TeSeO (P21/m), holes / HSE06 + spin-orbit coupling / thermoelectric power (TEP) at 600 K with doping of 1e+18 per cubic centimetre: 605 μV K⁻¹ / thermoelectric power (TEP) at 600 K with doping of 1e+19 per cubic centimetre: 408 μV K⁻¹ / thermoelectric power (TEP) at 600 K with doping of 1e+20 per cubic centimetre: 221 μV K⁻¹ / thermoelectric power (TEP) at 600 K with doping of 1e+21 per cubic centimetre: 90 μV K⁻¹